compound & symmetry & case & theory & remark & activation barrier Ea for dissociating gaseous O2 on the surface, calculated with the RPBE functional [eV] \\
\hline
intermetallic Pt3Be2 & #164 & (10-12) surface & the study of a molecule's splitting in DFT (RPBE, on a path from the gas that only a learned potential relaxed) & on (10−12) & 0.00 \\